Simulation summary

LaCeH2I4 (P-6m2) by r2SCAN+rVV10 -> electron density of states mass 19 m_e, effective density of conduction states at 300 K 2.1e+21 per cm³, distance to the next conduction band of its spin 0.01 eV, distance to the conduction bottom of the other spin 0.71 eV, hole mass 16 m_e, hole density of states mass 4.7 m_e
Ti2VCo (P4/mmm) by r2SCAN+SOC -> orbital moments (spins along c, Ti) -0.006 μB, orbital moments (spins along c, V) -0.019 μB, orbital moments (spins along c, Co) 0.040 μB, orbital moments (spins along a, Ti) -0.005 μB, orbital moments (spins along a, V) -0.019 μB, orbital moments (spins along a, Co) 0.038 μB